DFT results

At the LDA level, a neutral Zr-on-vanadium antisite (Zr_V) in Zr2VNi3 (R-3m) (24-atom supercell) shows a N(E) within ~0.4 eV of E_F of 1.209 states/eV per atom.